Simulation summary

[r2SCAN] MoNb₂NiTi₂ (P4mm), -1.5% biaxial strain in the (110) plane: strain perpendicular to the (110) plane = 2.111 %